Formula & Space group & Case & Functional & Remark & Complex binding energy (positive means attraction) for Fermi energy at mid-gap [eV] & Complex binding energy (positive means attraction) for Fermi energy at the conduction band edge [eV] \\
\hline
indium gallium zinc oxide & P2/m & Si_{Ga}-V_{In} associate, ordered alloy structure & hybrid DFT (HSE06) & Si_Ga–v_In can rearrange into a lower defect & 1.03 & 1.03 \\